DFT results

formula & space group & system & functional & result \\
\hline
Hf3ZrN4 & P4/mmm & - & GGA-PBEsol & standard entropy at 298.15 K 170.56 J/(mol K) \\
Rb$_{2}$NaZn$_{3}$P$_{3}$ & P$\bar{6}$2m & element: Na & PBEsol, harmonic & edge ratio ν$_{high}$/ν$_{low}$ of the lowest-frequency vibrational band gap calculated with PBEsol (1 if no gap opens) 1.51; zero-point vibrational energy calculated with PBEsol 29.4 meV per atom; vibrational entropy at 298 K (PBEsol) 338.4 J/(mol K); vibrational heat capacity at 298 K from PBEsol harmonic phonon calculations 210.6 J/(mol K); average Na vibrational frequency (PBEsol) 85 cm-1; one-dimensional root mean square displacement of sodium atoms at 298 K (PBEsol) 0.267 angstrom \\
SmPtSn & Pnma & - & PBEsol, harmonic, at constant volume & vibrational heat capacity at 298 K from PBEsol harmonic phonon calculations 72.9 J/(mol K) \\
In$_{2}$GaP$_{2}$As & I$\bar{4}$m2 & - & GGA-PBEsol & wavenumber of the lowest-lying optical phonon at the Brillouin zone centre (negative if imaginary) 53.74 cm-1; orientation-averaged linear thermal expansion coefficient α$_{L}$(300 K) 4.982 10⁻⁶/K; overall Grueneisen parameter (T = 300 K) 0.646; C$_{p}$(300 K) 137.52 J/(mol K); standard entropy at 298.15 K 196.80 J/(mol K) \\